DFT results

Within r2SCAN with HSE06 band edges, a Si self-interstitial in zircon (ZrSiO4) (in the growth regime where the defect forms most readily) is found to have a formation energy with Fermi level at valence band top (charge +4) of -9.79 eV, a formation energy with Fermi level at valence band top (charge +3) of -4.89 eV, a formation energy with Fermi level at valence band top (charge +2) of -1.58 eV, a formation energy with Fermi level at valence band top (charge +1) of 3.54 eV, a formation energy with Fermi level at valence band top (charge 0) of 7.74 eV and a formation energy with Fermi level at valence band top (charge -1) of 13.11 eV.